Computed values

| Crystal | Symmetry | Functional | Remark | Result |
|---|---|---|---|---|
| trigonal In3PAs2 | P3m1 | DFT (PBEsol) | - | cell volume V 163.4 Å³; number of atoms in the cell 6; volume per atom 27.24 Å³ |
| orthorhombic Ir3Rh3TiAl | Fmmm | hybrid DFT (HSE06) | - | unit-cell volume (Z = 8) 884.4 Å³ |
| rhombohedral Sc8CP3Se3 | R-3m | DFT (r2SCAN) | - | unit cell volume (hexagonal axes, 45 atoms) 900.5 Å³; volume per atom 20.01 Å³ |
| Ta3Te2 | I4/mmm | optB86b-vdW | - | cell volume (Z = 2) 223.2 Å³; volume per atom 22.32 Å³ |
| Ga4P3As | P-43m | PET-MAD-S 1.6 (machine-learned potential) | - | volume of the unit cell 166.8 Å³; number of atoms in the cell 8 |
| orthorhombic La2S3 | Pnma | optB86b-vdW | - | unit cell volume (Z = 4) 492.8 Å³ |
| tetragonal RbLiSe | P4/nmm | DFT (LDA) | - | cell volume 146.0 Å³; number of formula units Z 2 |
| cubic perovskite CsCaCl3 | Pm-3m | DFT (r2SCAN) | - | cell volume 158.6 Å³; number of formula units Z 1 |
| monoclinic V2Nb2O7 | C2/m | DFT (PBEsol) | doubtful | unit cell volume (22 atoms) 277.3 Å³ |
| face-centered cubic Au | - | SevenNet-l3i5 (machine-learned potential) | - | cell volume V (4 atoms) 72.52 Å³; volume per atom 18.13 Å³ |
| TiZnGe | P-6m2 | hybrid DFT (HSE06) | doubtful: it relaxed to a cell whose proportions differ from the given one's by over 8% | unit cell volume (Z = 1) 45.66 Å³ |
| Ca2Ag(PO4)2 | P-1 | DFT (r2SCAN) | - | volume of the unit cell (13 atoms) 174.1 Å³; volume per atom 13.39 Å³ |
| monoclinic Cu8MnV7O32 | Cm | r2SCAN+U+rVV10 | - | cell volume V 1020 Å³; number of atoms in the cell 96; volume per atom 10.63 Å³ |
| Cr2Co3Cu | P4/mmm | DFT (r2SCAN) | doubtful | volume of the unit cell (6 atoms) 65.50 Å³ |
| tetragonal Ti2AlC | P4/nmm | DFT (r2SCAN) | - | unit-cell volume 107.7 Å³; number of formula units Z 2; volume per atom 13.46 Å³ |
| rhombohedral Ti3Mo2 | R-3m | EAM (force field) | - | volume of the unit cell (hexagonal axes, Z = 3) 252.1 Å³; volume per atom 16.81 Å³ |
| Fe3Si4 | C2/m | SevenNet-l3i5 (machine-learned potential) | - | unit cell volume (Z = 2) 174.9 Å³ |
| Sr2HfO4 | Pbam | CAM-B3LYP | - | volume of the conventional unit cell (Z = 2) 209.4 Å³; volume per atom 14.96 Å³ |
| cubic TbIrGa3 | Pm-3m | DFT (r2SCAN) | - | unit-cell volume 260.9 Å³; number of formula units Z 3 |
| Ga5P2As2Sb | C2 | MACE-MPA-0 (machine-learned potential) | - | unit cell volume (20 atoms) 469.4 Å³ |
| alpha-AgSbS2 | C2/c | DFT (PBE) | - | volume of the unit cell (Z = 8) 789.6 Å³ |
| trigonal Sr3N2 | P-3m1 | revTPSS | - | conventional cell volume 125.4 Å³; number of formula units Z 1 |
| trigonal Cd3Be3SSe5 | P3m1 | SevenNet-l3i5+D3(BJ) (machine-learned potential) | - | volume of the unit cell 261.0 Å³; number of formula units Z 1; volume per atom 21.75 Å³ |
| tetragonal BaSrCa2As2O | I4mm | SevenNet-l3i5 (machine-learned potential) | - | unit cell volume 367.4 Å³; number of formula units Z 2 |
| tetragonal SrNiZnAl2 | I4mm | DFT (r2SCAN) | - | conventional cell volume (Z = 2) 192.2 Å³; volume per atom 19.22 Å³ |
| monoclinic RbSeO2F | P2_1/m | hybrid DFT (HSE06) | - | unit cell volume 213.5 Å³; number of formula units Z 2 |
| rhombohedral Bi2Ge3Te6 | R3m | r2SCAN+rVV10 | - | unit-cell volume (hexagonal axes) 1007 Å³; number of atoms in the cell 33 |
| tetragonal ordered Mg0.2Zn0.8S | I-4 | DFT (LDA) | - | volume of the conventional unit cell 385.6 Å³; number of atoms in the cell 20 |
| rhombohedral FeNi6 | R-3m | EAM (force field) | - | unit cell volume (hexagonal axes, 21 atoms) 230.7 Å³; volume per atom 10.99 Å³ |
| cubic ZnRh2Ga | Fm-3m | DFT (r2SCAN) | - | volume of the unit cell (Z = 4) 213.4 Å³ |
| Ba2HfZrO6 | P4/mmm | DFT (PBE) | - | unit cell volume 150.2 Å³; number of formula units Z 1; volume per atom 15.02 Å³ |
| epsilon-Ag2V4O11 | - | DFT (PBE) | - | cell volume V (34 atoms) 425.7 Å³; volume per atom 12.52 Å³ |